Calculations on NiAs-type MoN with PBE+rVV10L yield a unit cell volume (4 atoms) of 40.01 Å³. Calculations on monoclinic ordered NaSbSe0.5S1.5 [#6] with PET-OMAD-S (machine-learned potential) yield a unit cell volume of 185.0 Å³ and a number of atoms in the cell of 8. Calculations on HfZrSnS6 [P3m1] with DFT-PBE yield a unit cell volume (9 atoms) of 196.4 Å³. Calculations on monoclinic Ti2TlInSn2 [#6] with DFT-PBEsol yield a unit cell volume (Z = 1) of 123.7 Å³. With DFT-r2SCAN, we obtain for monoclinic SrCaH3(BH4) [#14] a unit cell volume of 438.0 Å³, a number of atoms in the cell of 40 and a volume per atom of 10.95 Å³. With DFT-r2SCAN, we obtain for CsTlGa2S4 [C2/c] a unit cell volume (64 atoms) of 1774 Å³. Calculations on trigonal GaAlP2 [#156] with GFN1-xTB (tight binding) yield a unit cell volume of 87.68 Å³, a number of formula units Z of 1 and a volume per atom of 21.92 Å³. With DFT-PBEsol, we obtain for rhombohedral SnHgSe2 [#166] a unit cell volume (hexagonal axes, Z = 3) of 292.1 Å³. Calculations on monoclinic Y3Cu3Zn [#12] with DFT-r2SCAN yield a unit cell volume (28 atoms) of 573.4 Å³ and a volume per atom of 20.48 Å³. Calculations on trigonal In2GaP2Sb [#156] with DFT-PBEsol yield a unit cell volume (6 atoms) of 158.5 Å³. Calculations on cubic MnNiRuGe [#216] with DFT-r2SCAN yield a unit cell volume of 206.4 Å³ and a number of atoms in the cell of 16. With DFT-PBEsol, we obtain for trigonal GaAl5Sb6 [#156] a unit cell volume (12 atoms) of 350.6 Å³. With vdW-DF2, we obtain for trigonal NaCaScF6 [#143] a unit cell volume (9 atoms) of 108.4 Å³. With DFT-PBEsol, we obtain for rhombohedral Zr5Al2C3 [#166] a unit cell volume (hexagonal axes, Z = 3) of 485.5 Å³ and a volume per atom of 16.18 Å³. With DFT-r2SCAN, we obtain for NbAu2 [P6/mmm] a unit cell volume (Z = 1) of 51.60 Å³. Calculations on tetragonal ZrPt2Cu [#123] with DFT-r2SCAN yield a unit cell volume (4 atoms) of 62.96 Å³. With DFT-PBEsol, we obtain for trigonal LaScO3 [#156] a unit cell volume of 67.85 Å³, a number of formula units Z of 1 and a volume per atom of 13.57 Å³. With OFR2, we obtain for tetragonal InGaSb2 [#115] a unit cell volume of 100.8 Å³, a number of formula units Z of 1 and a volume per atom of 25.21 Å³. Calculations on hexagonal Pt2PbSi2 [#194] with BEEF-vdW yield a unit cell volume (10 atoms) of 199.4 Å³. With DFT-r2SCAN, we obtain for rhombohedral RbGdSe2 [#166] a unit cell volume (hexagonal axes) of 376.6 Å³, a number of atoms in the cell of 12 and a volume per atom of 31.38 Å³. With r2SCAN+rVV10, we obtain for C20H14MnO10 [P-1] a unit cell volume (Z = 1) of 419.9 Å³. With DFT-PBEsol, we obtain for CrMnAl [I4mm] a unit cell volume of 69.96 Å³, a number of atoms in the cell of 6 and a volume per atom of 11.66 Å³. With DFT-r2SCAN, we obtain for cubic TbNi4Au [#216] a unit cell volume of 331.9 Å³, a number of formula units Z of 4 and a volume per atom of 13.83 Å³. Calculations on orthorhombic CaCd3O4 [#65] with DFT-r2SCAN yield a unit cell volume of 210.7 Å³, a number of atoms in the cell of 16 and a volume per atom of 13.17 Å³.